- chalcopyrite ZnSiSb₂: r²SCAN+rVV10 calculated E_g (direct) 1.03 eV, calculated band gap in the presence of spin-orbit coupling 0.64 eV
- cubic Na₈SnSb₄ in Fd3̄m: HSE06 calculated E_g (direct) 0.81 eV, calculated band gap in the presence of spin-orbit coupling 0.62 eV, calculated smallest same-k valence-to-conduction gap with SOC 0.62 eV